DFT results

BPH₄ (space group Pmmn), (101) surface by r²SCAN+rVV10 → E_surf 0.13 J/m^2
Ba₃AgAu (space group P1̄) by DFT-r2SCAN → (ρλ)_max (worst transport axis) 43.1 ×10⁻¹⁶ Ω m²